First-principles data

Q: What does r2SCANh give for Ge9 Mg6 N16 (P1, triclinic)?
A: The total spin moment is 0.00 μB/formula unit.

Task: estimate the rMS-RPBEl result for Co2 Ir3 Rh1 Ru4 (C2, monoclinic) (remark: another spin order may be lower).
Answer: total spin moment 1.93 μB/formula unit